DFT results

We ran r2SCAN with HSE06 band edges on Zr on the Lu site (Zr_Lu) in zircon-type lutetium vanadate (space group #141) (remark: further charges may be stable) and found that its (0/+) defect level above the top of the valence band is 3.66 eV and its donor ionization energy (0/+) is 0.81 eV.
We ran r2SCAN+SOC on MgWRh2 (space group P4/mmm) (+4.5% biaxial strain in the (100) plane, other dimensions held) and found that its average DOS within approximately ±0.2 eV of the Fermi level is 0.670 states/eV per atom, its average Fermi velocity is 4.653 10⁵ m/s, its strain-induced change in total energy is 64.82 meV per atom and its average in-plane stress (σxx + σyy)/2 (tensile > 0) is 13.69 GPa.
We ran r²SCAN on Ga4Sn (space group #139) and found that its 5p orbital population per Sn atom (occupied states) is 1.8 and its occupied Sn 5p band center relative to the Fermi level is -2.93 eV.
When SrFeIrO5 (space group #2) is calculated with r2SCAN+U, the distance to the convex hull is 33 meV per atom, the crystal density is 6.59 g/cc and the SOC-corrected formation energy is -1.811 eV/atom.
When TlPO4·H2O (space group P-1) is calculated with HSE, the theoretical minimum direct band gap is 3.71 eV, the theoretical electronic band gap Eg with SOC included is 3.57 eV and the theoretical smallest direct gap including spin–orbit coupling (SOC) is 3.73 eV.
We ran r²SCAN on zinc chloroborate boracite and found that its powder d_eff is 0.68 pm/V, its maximum SHG coefficient d for parallel pump and harmonic polarizations is 0.95 pm/V and its Miller's ratio is 0.074 pm/V.
We ran r2SCAN with HSE06 band edges on a missing O atom (VO) in lanthanum silver oxysulfide (LaAgOS) (space group #129) (remark: further charges may be stable; The perfect crystal gains by a distortion that a defect or a carrier set off in another calculation, so it is probably unstable at 0 K, and these numbers are for the undistorted form) and found that its (+/2+) defect level above the top of the valence band is 1.78 eV and its (+/2+) defect level below the bottom of the conduction band is 0.59 eV.
When Tl2ThSe3 (space group #12) is calculated with r2SCAN+rVV10, the 6s orbital population per Tl atom (occupied states) is 1.9, the mean energy of the filled thallium 6s states measured from the valence band edge is -4.23 eV, the 6p orbital population per Tl atom (occupied states) is 0.9, the 6d orbital population per Th atom (occupied states) is 2.3, the 5f orbital population per Th atom (occupied states) is 0.6 and the mean energy of the filled thorium 5f states measured from the valence band edge is -1.36 eV.
We ran r2SCAN+rVV10 on elemental antimony (Sb) (space group #141) and found that its average QTAIM atomic volume of Sb is 28.6 Å3.
We ran r²SCAN on LiMg4Ru2H13 (space group #194) and found that its atomic volume is 8.6 Å³/atom.
We ran r²SCAN on CoNi8Rh4 (space group #12) and found that its saturation magnetization is 0.93 T and its Fermi-level spin polarization is -60 %.
We ran r2SCAN+rVV10 on C2H8N10O2 (space group #14) and found that its me* is 8.10 m_e.
We ran GGA-PBEsol on SrMgGe (space group #62) and found that its Γ-point frequency of the computational cell's topmost phonon branch is 247.9 1/cm.
When Cs3ZnH5 (space group I4/mcm) is calculated with r²SCAN, the nearest-neighbour Zn–H distance is 1.66 Å and the nearest-neighbour Cs–H distance is 3.03 Å.
When Ba2CuZrTe5 (space group #36) is calculated with r2SCAN+rVV10, the nearest-neighbour Cu–Te distance is 2.58 Å, the nearest-neighbour Zr–Te distance is 2.89 Å and the nearest-neighbour Ba–Te distance is 3.37 Å.
When ErFeZn2 (space group #164) is calculated with r²SCAN, the crystal density is 8.47 g/cc, the E_hull (compound itself excluded from the hull) is 81 meV per atom and the total DOS at the Fermi energy is 0.60 per eV per atom.
We ran r²SCAN on Mg5Si3 (space group #140) and found that its resistivity–mean free path product along the worst axis is 44.2 ×10⁻¹⁶ Ω m².
When CoVO3 (space group #2) (at T = 600 K) is calculated with r2SCAN+U, the frequency below which phonons contribute 50% of κL in 100 nm grains is 104 1/cm and the frequency below which phonons contribute 90% of κL in 100 nm grains is 316 1/cm.
We ran r²SCAN on Sr4O(SeO3)Se2 (space group Pm) and found that its single-crystal elastic constant C46 is 1.0 GPa.
We ran r2SCAN+rVV10 on Ba7Sb4O (space group C2/m) and found that its mean Bader effective charge QB of Ba is 1.29 e, its mean Bader effective charge QB of Sb is -1.90 e and its mean Bader effective charge QB of O is -1.44 e.
When Ac2O(CN2)2 (space group #15) is calculated with r²SCAN, the heat of formation is -1.48 eV/atom.
When a missing Bi atom (VBi) in Ba2ZnBi2 (space group #72) (at the chemical potential limit most favorable to the defect) is calculated with r2SCAN+rVV10 with HSE06 band edges (remark: further charges may be stable), the formation energy (EF = Eg/2) is 1.71 eV.
When Rb2CdI2Cl2 (space group #40) is calculated with r2SCAN+rVV10, the EFG Vzz (Cd) is 1.42 ×10²¹ V/m², the EFG asymmetry (Cd) is 0.07, the EFG Vzz (I) is 31.6 ×10²¹ V/m², the EFG asymmetry (I) is 0.11, the absolute value of eQV_zz/h at the iodine nucleus is 526 MHz and the frequency of the uppermost I NQR line is 157 MHz.
When CrNi3S4 (space group #215) is calculated with r²SCAN, the average DOS within approximately ±0.2 eV of the Fermi level is 0.632 states/eV per atom, the DOS spin polarization near EF is -65.22 %, the modulus of rigidity (Hill average) is 25.19 GPa, the VRH Young's modulus is 66.28 GPa, the elastic constant C11 is 120.7 GPa and the elastic constant C12 is 29.47 GPa.